Simulation summary

According to LAK, Ba₂Mg₆Si₃ in P6̄2m has a cell volume of 286.0 Å³ and a number of formula units Z of 1. At the DFT (PBE) level, MgBeTe₄ in P2₁/c shows a cell volume of 316.9 Å³, a number of atoms in the cell of 12 and a volume per atom of 26.41 Å³. At the r²SCAN+rVV10 level, Na₃VSeS₃ in P2₁ shows a cell volume (16 atoms) of 353.8 Å³ and a volume per atom of 22.11 Å³. According to DFT-LDA, Al₃BN₃P in P3m1 has a cell volume of 85.75 Å³ and a number of formula units Z of 1.